First-principles data

MoPF<sub>6</sub> (space group R-3)
functional: HSE06+BSE
binding energy of the lowest direct exciton: 2.992 eV
energy of the lowest bright exciton: 2.921 eV

InSiTe (space group R-3m)
functional: r2SCAN+rVV10 shifted to the HSE06 gap
calculated onset above band gap: 1.13 eV
onset of direct absorption at 10 per μm: 2.52 eV
direct absorption at 589 nm: 1.9 per μm
efficiency of an ideal solar cell 0.5 μm thick by direct absorption: 11.4 %

Hf<sub>2</sub>CP (space group P6<sub>3</sub>/mmc)
functional: r2SCAN
root-mean-square Fermi velocity: 5.70 10⁵ m/s

Mn<sub>8</sub>Co<sub>13</sub>Sb<sub>8</sub>(100) (space group F-43m)
functional: r2SCAN
surface energy: 1.57 J/m²

La<sub>3</sub>RhSn<sub>5</sub> (space group P-62m)
functional: r2SCAN
resistivity times mean free path along worst axis: 22.6 ×10⁻¹⁶ Ω m²

ScGaY<sub>2</sub>N<sub>4</sub> (space group Cmmm)
functional: LDA
energy of formation: -1.61 eV per atom

TlSnI3 (space group R-3)
functional: PBEsol
calculated smallest direct gap: 1.872 eV

Zr<sub>2</sub>I<sub>2</sub>BrCl (space group P1)
functional: LDA
volume: 26.6 Å³ per atom

SrAu2(SO4)4 (space group C2/c)
functional: r2SCAN
hole Frohlich coupling: 6.56
mean longitudinal polar phonon: 49 meV

TiMnAu<sub>6</sub> (space group P4/mmm)
functional: PBEsol
net moment: 0.72 μB per atom

1T-HfS2 (space group P-3m1), at 4 GPa
functional: HSE06+D3
lowest optical phonon at the zone centre (negative if imaginary): 170.9 cm⁻¹

double perovskite La<sub>2</sub>MnTiO<sub>6</sub>, T/K = 600
functional: r2SCAN+U
lattice thermal conductivity: 2.0 W/(m K)
isotopically pure lattice thermal conductivity: 2.0 W/(m K)
lattice thermal conductivity in 100 nm grains: 1.7 W/(m K)
lattice thermal diffusivity: 0.65 mm²/s
isochoric heat capacity: 3.07 MJ/(m³ K)
heat capacity weighted anharmonic linewidth percent of frequency: 7.9